Calculations on CaAg4Au (space group R3m) with r2SCAN yield a cell volume V (hexagonal axes, 18 atoms) of 357.2 Å³. Calculations on B90Ta44V (space group C2/m) with r2SCAN yield a cell volume V of 2454 Å³ and a number of atoms in the cell of 270. With PBEsol, we obtain for Hf2KLaO6 (space group C2/m) a volume of the unit cell of 370.5 Å³, a number of atoms in the cell of 20 and a volume per atom of 18.52 Å³. With r2SCAN+rVV10, we obtain for LiRhIn2 (space group Fm-3m) a cell volume of 266.6 Å³ and a number of formula units Z of 4. With SevenNet-l3i5 (machine-learned potential), we obtain for MoTa2W (space group Fm-3m) a unit cell volume (16 atoms) of 271.7 Å³. Calculations on Be2CuPd (space group P4/mmm) with r2SCAN yield a volume of the conventional unit cell of 41.64 Å³ and a number of formula units Z of 1. Calculations on Ta (space group Im-3m) with PET-OMAD-S (machine-learned potential) yield a cell volume V of 35.33 Å³, a number of atoms in the cell of 2 and a volume per atom of 17.66 Å³. Calculations on Eu2H2O (space group P-3m1) with r2SCAN yield a cell volume V of 73.60 Å³ and a number of atoms in the cell of 5. With PBEsol, we obtain for Cd7S5Te2 (space group R3m) a cell volume (hexagonal axes, 42 atoms) of 1141 Å³ and a volume per atom of 27.18 Å³. With r2SCAN, we obtain for sulvanite-type Cu3TaTe4 a unit cell volume of 211.8 Å³, a number of atoms in the cell of 8 and a volume per atom of 26.48 Å³. With r2SCAN, we obtain for AlFe2Ta (space group P4/mmm) a unit cell volume (4 atoms) of 52.72 Å³ and a volume per atom of 13.18 Å³. Calculations on Ca2LiPSe (space group P4/mmm) with PBEsol yield a cell volume (5 atoms) of 127.4 Å³ and a volume per atom of 25.48 Å³. Calculations on TiZn7 (space group Fm-3m) with HSE06 yield a unit-cell volume (Z = 4) of 487.5 Å³. With PET-OMat-S (machine-learned potential), we obtain for Co3NiSnY (space group P2/m) a cell volume V of 92.30 Å³ and a number of formula units Z of 1. With r2SCAN, we obtain for AgF7GaSn (space group Imma) a unit-cell volume of 632.4 Å³ and a number of formula units Z of 4. Calculations on TmCr4C (space group P6/mmm) with PBE yield a unit cell volume of 155.0 Å³, a number of formula units Z of 2 and a volume per atom of 12.92 Å³.